Computed values

compound  space group  system  theory  remark  result
Sr2Cu(AsO4)2  C2/m  -  r²SCAN  -  computed band gap 1.87 eV
zinc-blende cadmium(II) telluride  F-43m  (V_Te–H_i) defect complex  HSE  shallow levels aren't counted  highest stable charge state q_max 3 e; lowest stable charge state q_min -1 e
In-Sn-Ga-O glass (cation ratio In:Sn:Ga = 54:25:21)  -  -  r2SCAN+rVV10  a learned potential made the glass  mass density (ρ) 6.543 g/cm3; elastic modulus (E) 119 GPa; average cation coordination number 5.50; average bond distance 2.092 Å; E_form -1.83 eV/atom
Ba3Sr3Ag4  Amm2  -  r²SCAN  -  C11 31.6 GPa; C12 18.3 GPa; C13 17.3 GPa; C22 34.6 GPa; C23 13.2 GPa; C33 32.4 GPa